Simulation summary

When rhombohedral Al2Cr2Se5 (No. 166) is calculated with r²SCAN+rVV10, the unit-cell volume (hexagonal axes) is 602.1 Å³ and the number of formula units Z is 3.
We ran r2SCAN meta-GGA on orthorhombic PdTe2 (No. 58) and found that its unit cell volume (Z = 2) is 155.3 Å³.
When monoclinic ordered MgSn0.5Si0.5N2 (No. 7) is calculated with SevenNet-0 (machine-learned potential), the volume of the unit cell is 200.9 Å³ and the number of atoms in the cell is 16.
We ran r2SCAN meta-GGA on orthorhombic SrCuScTe3 (No. 62) and found that its conventional cell volume is 673.7 Å³ and its number of formula units Z is 4.
When trigonal W3TiV2C6 (No. 156) is calculated with r²SCAN+SOC, the volume of the conventional unit cell (Z = 1) is 118.4 Å³.
We ran HSE06 hybrid DFT on rhombohedral Li3FeF6 (No. 146) and found that its unit cell volume (hexagonal axes, Z = 3) is 300.6 Å³.
When monoclinic Sc4AlInN6 (No. 12) is calculated with DFT (PBEsol), the unit cell volume (Z = 2) is 262.5 Å³.
When monoclinic Ac4TeS5 (No. 9) is calculated with r²SCAN+rVV10, the unit cell volume is 2350 Å³ and the number of formula units Z is 8.
When tetragonal Sc2RuPt (No. 123) is calculated with r2SCAN meta-GGA, the unit cell volume is 67.36 Å³, the number of formula units Z is 1 and the volume per atom is 16.84 Å³.
We ran PET-OMat-S (machine-learned potential) on Be2CdZn3Te6 (P3m1) and found that its volume of the unit cell is 339.4 Å³ and its number of formula units Z is 1.
We ran PBE+U on rhombohedral Na4Ni3MnO8 (No. 166) and found that its volume of the conventional unit cell (hexagonal axes) is 507.8 Å³ and its number of formula units Z is 3.
We ran DFT-LDA on Nb4Co3 (P6/mmm) and found that its cell volume (7 atoms) is 96.65 Å³.